Crystal; Space group; Method; Result
PdPtAuZn; P4mm; r²SCAN; energy of formation -0.4 eV per atom
CaPd4Zn2Al; R-3m; r²SCAN; "elastic constant (C11) 180 GPa; elastic constant (C12) 101 GPa; elastic constant (C13) 58.7 GPa; elastic constant (C33) 63.7 GPa; elastic constant (C44) 24.0 GPa; elastic constant (C14) -21.3 GPa"